Simulation summary

| compound | symmetry | system | theory | result |
|---|---|---|---|---|
| YPt3P | P4mm | - | r²SCAN | real part ε1 of the complex permittivity for 633 nm light -6.8; ε″(633 nm) 20 |
| YCo2RhSi2 | Imma | - | r²SCAN | modulus of elasticity in shear 113 GPa; Young's modulus 282 GPa; Poisson's ratio 0.25; calculated density 7.19 g cm⁻³; bulk modulus under hydrostatic loading 186 GPa; universal anisotropy index A^U 0.07 |
| Sr5Nb4O15 | P-3m1 | electron carriers | HSE06 + SOC | 900 K Seebeck coefficient when doped to 1e+18 carriers per cubic centimeter -779 μV K⁻¹; 900 K Seebeck coefficient when doped to 1e+19 carriers per cubic centimeter -580 μV K⁻¹; 900 K Seebeck coefficient when doped to 1e+20 carriers per cubic centimeter -384 μV K⁻¹; 900 K Seebeck coefficient when doped to 1e+21 carriers per cubic centimeter -197 μV K⁻¹ |
| TmIn3(100) (Pm-3m)/NbP(001) (I41md) stack | - | - | r2SCAN+rVV10 | closest atomic contact across the interface 2.89 angstrom |
| Ca4Al6O13 | I-43m | N on O's site, site 24g at 0.14 0.14 0.41, in the growth that favours it most | r2SCAN with HSE06 band edges | defect formation energy ΔHD,q (q = 0, EF = EV) 2.33 eV; defect formation energy ΔHD,q (q = -1, EF = EV) 5.76 eV |
| ScInN2(120) slab | Pmc21 | - | r²SCAN | surface formation energy 1.59 J/m² |
| HfZrTiNi2Pd2As4 | Pm | - | r²SCAN | number of 5d electrons per hafnium atom in filled states 3.1; normalized first moment of the occupied Hf 5d projected density of states about EF -3.31 eV; number of 4d electrons per zirconium atom in filled states 3.1; normalized first moment of the occupied Zr 4d projected density of states about EF -3.00 eV; number of 3d electrons per titanium atom in filled states 2.9; normalized first moment of the occupied Ti 3d projected density of states about EF -2.19 eV |
| C7H16NPSi | P21/m | - | r2SCAN+rVV10 | avg. Bader charge (N) -1.63 e; avg. Bader charge (H) 0.03 e; avg. Bader charge (Si) 2.99 e; avg. Bader charge (C) -0.37 e; avg. Bader charge (P) 0.83 e |
| Ba7BiSb2O2 | I4/mmm | - | r2SCAN+rVV10 | N(EF) with SOC 0.38 per eV per atom |
| FeNiRh4Al2 | P4/mmm | - | HSE06 | computed E_gap 0.00 eV |
| Pt2Te | C2/m | - | r²SCAN | maximum ρλ over the transport axes 15.7 ×10⁻¹⁶ Ω m² |
| TaV2B6(10-10) slab | P6/mmm | VB2-terminated, with TaB2 beneath | r²SCAN | azimuthally averaged tensile surface stress 4.4 N/m |
| Y2Cu2Sn3 | Cmcm | - | r²SCAN | interband imaginary permittivity ε″ at 3 eV 18; interband imaginary permittivity ε″ at 5 eV 7.6 |
| Pb2PtPuO6 | C2/m | - | r2SCAN+U | N(EF) 0.11 per eV per atom |
| BaCu3Zn | P21/m | - | r²SCAN | formation enthalpy -0.06 eV atom⁻¹ |
| Lu6TaO12 | R-3 | -3% biaxial strain in the (0001) plane | PBEsol | average volume per atom 12.2 Å³/atom |